crystal, space group, method, total spin mag. moment incl. SO coupling [μB per formula unit]
Np3HgTl3S8, No. 2, r²SCAN+rVV10, 9.60
AuIr3La2As4, No. 115, r²SCAN, 0.21